First-principles data

| Formula | Space group | Method | Result |
|---|---|---|---|
| CdNi2 | Pnma | AM05 | density of electronic states g(E) within roughly 0.4 eV on either side of the Fermi level 1.359 states/eV per atom; spin polarization around the Fermi energy -12.45 %; maximum local spin moment 0.107 Bohr magnetons |
| Ta6W5Ru | Immm | optB86b-vdW | density of electronic states g(E) within roughly 0.4 eV on either side of the Fermi level 0.552 states/eV per atom |